Compound & Space group & Case & Method & Remark & (S²σ/τ)_max at T = 300 K [×10¹⁰ W/(m K² s)] & (S²σ/τ)_max at T = 600 K [×10¹⁰ W/(m K² s)] & (S²σ/τ)_max at T = 900 K [×10¹⁰ W/(m K² s)] \\
\hline
pyrite-type PtBi2 & Pa-3 & electrons & r²SCAN+SOC & The undoped crystal's own electrons and holes change the coefficient by 10 μV/K or more up to 10²¹ per cm³ at 300 K, up to 10²¹ at 600 K and up to 10²¹ at 900 K, and the second set's often at heavier doping and lower temperature too. Those values, of which some even have their sign reversed, hang on the overlap, and on giving electrons and holes the same relaxation time. HSE06 gives these bands no gap & 2.6 & 8.3 & 13 \\